Computed values

AlBN2 (space group P3m1, trigonal)
functional: DFT (PBE)
conventional cell volume: 66.52 Å³
number of atoms in the cell: 8

Cu2HgNi (space group P4/mmm, tetragonal)
functional: DFT (PBEsol)
unit cell volume: 52.78 Å³
number of formula units Z: 1

MgZn7Se8 (space group I-42m)
functional: r2SCAN meta-GGA
volume of the unit cell (32 atoms): 740.6 Å³

SeSn (space group P-6m2, hexagonal)
functional: DFT-LDA
unit cell volume: 50.38 Å³
number of atoms in the cell: 2
volume per atom: 25.19 Å³